First-principles data

Crystal, Symmetry, Functional, Result
C6H4N2O7U, C2, r2SCAN+rVV10, C11 25.0 GPa; C12 9.6 GPa; C13 4.7 GPa; C22 55.7 GPa; C23 19.7 GPa; C33 49.3 GPa
Ti3Zn2In, P4/mmm, r2SCAN, C11 207 GPa; C12 45.6 GPa; C13 77.6 GPa; C33 167 GPa; C44 92.8 GPa; C66 42.2 GPa
CsSmSiS4, P212121, r2SCAN+rVV10 and r2SCAN, C44 12.0 GPa; C55 7.8 GPa; C66 15.8 GPa
cubic double perovskite Sr2ZnMoO6, -, r2SCAN, C11 234 GPa; C12 111 GPa; C44 81.1 GPa